Computed values

| crystal | space group | method | result |
|---|---|---|---|
| tetragonal Fe6RhPt | P4/mmm, #123 | DFT-r2SCAN | site moments (Rh) 1.02 μB; site moments (Pt) 0.60 μB |
| tetragonal CrMnFe2N | P4/mmm, #123 | DFT-r2SCAN | site moments (Cr) -2.49 μB; site moments (Mn) 3.66 μB; site moments (Fe) 2.26 μB; site moments (N) 0.12 μB |